Computed values

hexagonal DyNiZn (P-62m)
functional: DFT (r2SCAN)
conventional cell volume (9 atoms): 156.2 Å³
volume per atom: 17.35 Å³

tetragonal Ti4RuPd (P4/mmm)
functional: MS-PBEl
conventional cell volume (Z = 1): 93.63 Å³
volume per atom: 15.61 Å³

trigonal Sn2NbSe2Te4 (P3m1)
functional: rev-vdW-DF2
conventional cell volume: 252.6 Å³
number of formula units Z: 1

hexagonal CaPt3Cu2 (P6/mmm)
functional: LAK
conventional cell volume: 106.0 Å³
number of atoms in the cell: 6